First-principles data

Task: estimate the DFT-r2SCAN result for the (101) surface of LaFe2Ge2 [I4/mmm] (ending in Ge over Fe).
Answer: E_surf 1.25 J/m2

Q: What does r2SCAN+rVV10 give for Br₈Ga₂Zn [No. 12]?
A: The me* (DOS) is 0.87 mₑ, the 300 K effective density of conduction-band states NC is 2e+19 per cm³, the energy separation to the next conduction band is 0.41 eV, the hole effective mass mp* is 2.2 mₑ, the effective hole mass for density of states calculations is 4.5 mₑ and the valence-band effective DOS at 300 K is 2.4e+20 per cm³.